Calculated properties

ZrNiSi2 in P4/mmm / DFT-PBEsol / cell volume V: 56.58 Å³ / number of formula units Z: 1
MgRh₃H in Pm3̄m, No. 221 / DFT-r2SCAN / volume of the unit cell (5 atoms): 59.40 Å³ / volume per atom: 11.88 Å³
InTiN₂ in P4/nmm, No. 129 / DFT-r2SCAN / unit cell volume (80 atoms): 1266 Å³
TaNi₂Al in P4/mmm, No. 123 / DFT-HSE06 / unit cell volume (4 atoms): 51.27 Å³
InBiO₄ in Cmmm, No. 65 / DFT-r2SCAN / volume of the unit cell (Z = 2): 161.3 Å³ / volume per atom: 13.44 Å³
Ti₇V₂Sn₂C₆N₂ in P3̄m1, No. 164 / DFT-r2SCAN / cell volume V (Z = 1): 218.5 Å³
HfAlIr₂ in Fm3̄m, No. 225 / r2SCAN+rVV10 / unit cell volume (16 atoms): 248.5 Å³
TiAg₂Au in I4/mmm, No. 139 / DFT-r2SCAN (remark: doubtful: it relaxed to a cell whose proportions differ from the given one's by over 8%) / volume of the conventional unit cell (Z = 2): 137.2 Å³ / volume per atom: 17.15 Å³
Ba₃Si₄C₂ in I4/mcm, No. 140 / r2SCAN+rVV10 / unit-cell volume (Z = 4): 959.0 Å³ / volume per atom: 26.64 Å³
cadmium oxide in Fm3̄m, No. 225 / MS2 / unit cell volume: 103.4 Å³ / number of formula units Z: 4
SrCu₂Sn₂ in C2/m, No. 12 / PET-MAD-S 1.6 (machine-learned potential) / unit cell volume: 223.6 Å³ / number of atoms in the cell: 10
ScAgF₄ in R3̄m, No. 166 / PET-MAD-S 1.6+D3(BJ) (machine-learned potential) / volume of the unit cell (hexagonal axes): 230.7 Å³ / number of atoms in the cell: 18
Hf₃ZrN₄ in P4/mmm, No. 123 / mBEEF / volume of the conventional unit cell: 91.56 Å³ / number of formula units Z: 1
Ca₂PCl in R3̄m, No. 166 / DFT-r2SCAN / conventional cell volume (hexagonal axes): 305.4 Å³ / number of atoms in the cell: 12
Sc₂TcAl in Fm3̄m, No. 225 / DFT-r2SCAN / unit cell volume (Z = 4): 287.7 Å³
Ca₂ZnO₃ in Immm, No. 71 / SevenNet-l3i5 (machine-learned potential) / unit cell volume (Z = 2): 158.1 Å³